crystal  space group  case  method  remark  result
orthorhombic La3IrSi2  Pnma  -  r2SCAN meta-GGA  metallic, and in good metals electrons carry most of the heat  bulk/shear modulus ratio 2.24; longitudinal speed of sound 3.74 km s⁻¹; v_t 1.98 km s⁻¹; Debye-averaged speed of sound 2.21 km s⁻¹; Debye temperature 222 K; κ_ph,min 0.49 W m-1 K-1
hexagonal Ag5Sn  P-62m  +2% biaxial strain in the (0001) plane, other dimensions held  GGA-PBEsol  -  lowest ω_opt(Γ) (< 0 if imaginary) 65.16 cm⁻¹
a-Al–Na–P–Si–O (22.4 at.% Al, 10.4 at.% Na, 4.6 at.% P, 4.1 at.% Si and 58.5 at.% O)  -  -  r2SCAN+rVV10  a learned potential made the glass  electronic dielectric constant ε_el 2.43; ε(0) 7.17
cubic TiVMnCo  F-43m  -  r2SCAN meta-GGA  -  μ_0M_s 0.25 T; spin polarization P at the Fermi energy 80 %
Ca2IrAl3  R-3m  -  r2SCAN meta-GGA  -  calculated band-gap energy 0.00 eV
Zr2Ni2GaBi  I-42d  (112) surface, ending in GaBi over 2 Ni, from the bulk band edges  r2SCAN meta-GGA  -  surface electron affinity 4.42 eV
uzonite (tetraarsenic pentasulfide)  -  -  r2SCAN+D4  -  surface sulfur vacancy formation energy 0.29 eV
tetragonal Ba2AuIn3Ga4  P-4m2  -  r2SCAN meta-GGA  -  electron occupation of the 5p subshell per indium atom 2.3; occupied In 5p band center relative to the Fermi level -3.16 eV; electron occupation of the 4s subshell per gallium atom 1.2; occupied Ga 4s band center relative to the Fermi level -6.19 eV; electron occupation of the 4p subshell per gallium atom 2.3; occupied Ga 4p band center relative to the Fermi level -2.80 eV